- CoNiP (P4/nmm): r²SCAN magnetic moment per formula unit 0.00 μB